Calculations on Nb₂RhPt (P4/mmm, No. 123) with DFT (r2SCAN) yield a nearest neighbours (Nb–Nb) of 2.82 Å and a nearest neighbours (Rh–Pt) of 2.82 Å.
Calculations on LaHfAu₂Ga₂ (P6̄m2, No. 187) with DFT (r2SCAN) yield a nearest neighbours (Au–Ga) of 2.56 Å, a nearest neighbours (Hf–Au) of 2.96 Å and a nearest neighbours (La–Ga) of 3.37 Å.
With DFT (r2SCAN), we obtain for MgIrF₆ (P312, No. 149) a nearest neighbours (Ir–F) of 1.94 Å and a nearest neighbours (Mg–F) of 2.00 Å.
With r²SCAN+rVV10, we obtain for La6SeS5 (C2/m) a nearest neighbours (La–S) of 2.89 Å and a nearest neighbours (La–Se) of 3.02 Å.
With DFT (r2SCAN), we obtain for Sr₃Ag₄Ga₂ (C2/m, No. 12) a nearest neighbours (Ag–Ga) of 2.66 Å and a nearest neighbours (Sr–Ag) of 3.25 Å.
With r²SCAN+rVV10, we obtain for LaNI (C2/m, No. 12) a nearest neighbours (N–N) of 1.40 Å, a nearest neighbours (La–N) of 2.37 Å and a nearest neighbours (La–I) of 3.26 Å.
Calculations on Cu₂FeScO₄ (P3̄m1, No. 164) with r²SCAN+U yield a nearest neighbours (Cu–O) of 1.82 Å, a nearest neighbours (Fe–O) of 2.06 Å and a nearest neighbours (Sc–O) of 2.09 Å.
With DFT (r2SCAN), we obtain for InRu₂O₆ (P3̄m1, No. 164) a nearest neighbours (Ru–O) of 1.95 Å and a nearest neighbours (In–O) of 2.14 Å.
Calculations on La₂Ac₃N₄ (P3̄m1, No. 164) with r²SCAN+rVV10 yield a nearest neighbours (Ac–N) of 2.54 Å and a nearest neighbours (La–N) of 2.58 Å.
Calculations on Co₆GeSi (P4/mmm, No. 123) with DFT (r2SCAN) yield a nearest neighbours (Co–Co) of 2.41 Å, a nearest neighbours (Co–Si) of 2.41 Å and a nearest neighbours (Co–Ge) of 2.47 Å.
With DFT (r2SCAN), we obtain for Rb2ZrH6 (Ama2) a nearest neighbours (Zr–H) of 1.93 Å, a nearest neighbours (H–H) of 2.12 Å and a nearest neighbours (Rb–H) of 2.73 Å.
With r²SCAN+U, we obtain for MgZnMnO₄ (Imma, No. 74) a nearest neighbours (Mn–O) of 1.88 Å, a nearest neighbours (Zn–O) of 1.91 Å and a nearest neighbours (Mg–O) of 2.01 Å.
Calculations on Cs₂CrSe₃ (Cmcm, No. 63) with r²SCAN+rVV10 yield a nearest neighbours (Cr–Se) of 2.33 Å and a nearest neighbours (Cs–Se) of 3.57 Å.
With DFT (r2SCAN), we obtain for Ba₅Y₈Zn₄O₂₁ (I4/m, No. 87) a nearest neighbours (Zn–O) of 1.97 Å, a nearest neighbours (Y–O) of 2.28 Å and a nearest neighbours (Ba–O) of 2.65 Å.
Calculations on C₇H₁₆ClNO₄ (P2₁, No. 4) with r²SCAN+rVV10 yield a nearest neighbours (H–O) of 0.98 Å, a nearest neighbours (H–N) of 1.03 Å, a nearest neighbours (C–H) of 1.09 Å and a nearest neighbours (H–Cl) of 2.09 Å.
Calculations on Ca₂YSn₉ (P4/mmm, No. 123) with DFT (r2SCAN) yield a nearest neighbours (Sn–Sn) of 3.32 Å, a nearest neighbours (Ca–Sn) of 3.33 Å and a nearest neighbours (Y–Sn) of 3.33 Å.
With DFT (r2SCAN), we obtain for Ti₄FeSb₂ (I4/mcm, No. 140) a nearest neighbours (Fe–Fe) of 2.41 Å, a nearest neighbours (Ti–Fe) of 2.56 Å and a nearest neighbours (Ti–Sb) of 2.85 Å.
Calculations on C₁₀H₈Br₄CdN₂ (P2₁/c, No. 14) with r²SCAN+rVV10 yield a nearest neighbours (H–C) of 1.08 Å, a nearest neighbours (N–C) of 1.34 Å, a nearest neighbours (C–C) of 1.39 Å, a nearest neighbours (C–Br) of 1.89 Å, a nearest neighbours (N–Cd) of 2.39 Å and a nearest neighbours (H–Br) of 2.69 Å.
Calculations on Au2AgGa (P4/mmm) with DFT (r2SCAN) yield a nearest neighbours (Au–Ag) of 2.81 Å and a nearest neighbours (Au–Ga) of 2.81 Å.
With DFT (r2SCAN), we obtain for V3MoRh2 (Cmmm) a nearest neighbours (V–Mo) of 2.60 Å and a nearest neighbours (V–Rh) of 2.62 Å.
Calculations on CrPt₂Zn (I4/mmm, No. 139) with DFT (r2SCAN) yield a nearest neighbours (Cr–Pt) of 2.70 Å and a nearest neighbours (Pt–Zn) of 2.70 Å.
Calculations on Y₂RuAg₂ (I4/mmm, No. 139) with DFT (r2SCAN) yield a nearest neighbours (Ag–Ag) of 2.85 Å and a nearest neighbours (Y–Ru) of 2.97 Å.
With DFT (r2SCAN), we obtain for Nb₃N₂ (R3̄c, No. 167) a nearest neighbours (Nb–N) of 2.14 Å.
With DFT (r2SCAN), we obtain for h-tungsten(VI) oxide (P6/mmm, No. 191) a nearest neighbours (W–O) of 1.90 Å.